{"formula": "ScRuRhIn", "sg": "F-43m, No. 216", "xc": "r²SCAN", "states at the Fermi level [per eV per atom]": 0.63}
{"formula": "Ba2IrPt3Sb4", "sg": "P-4m2, No. 115", "xc": "r²SCAN", "states at the Fermi level [per eV per atom]": 0.57}